rhombohedral Sc2Ag2C in No. 166; r2SCAN; ε′(633 nm): 1.6; ε″(633 nm): 19
MoSSe monolayer (Se side down)/NbN (100) interface; r2SCAN+rVV10 with HSE06 band edges (remark: this method failed a lab check: a barrier's change between two contacts, against spectra); n-type SBH: 0.352 eV; p-type SBH: 1.60 eV
BeZn5O6 in P31m; r2SCAN; cell volume per atom: 10.8 Å^3/atom
tetragonal MnCo2Ga3 in No. 123, -3.6% equibiaxial strain in (110); PET-OMat-S (machine-learned potential); wavenumber of the lowest-lying optical phonon at the Brillouin zone centre (negative if imaginary): 94.69 1/cm
film of CdTe (110) on ThNiSn (110); r2SCAN+rVV10; work of separation: 1.69 J m-2; shortest interatomic distance across the interface: 2.69 angstrom; interface dipole barrier: 0.84 eV
α-SrAl2O4, substitutional lithium on the strontium site, 2a (0.2, 0, 0.03), allowed μi giving the lowest defect ΔHf; r2SCAN with HSE06 band edges (remark: further charges may be stable); defect formation energy with EF halfway between the VBM and CBM: 1.10 eV
osarsite (OsAsS) in P21/c; r2SCAN+rVV10; bulk modulus K: 190 GPa
tetragonal La2Mn2O3Se2 in No. 139; r2SCAN and PBEsol+U; static dielectric constant ε0: 27.4